Measured properties

## UAs (NaCl type, Fm-3m, 8 atoms per cell)
Measured results
volume of the conventional unit cell: 192.1 Å³